| compound | space group | case | theory | result |
|---|---|---|---|---|
| OsO4 | I-42m | at 6 GPa | rVV10 | calculated smallest direct gap 2.753 eV |
| Ba2SrLu4O9 | R32 | - | DFT-PBEsol | volume 15.7 Å³ per atom |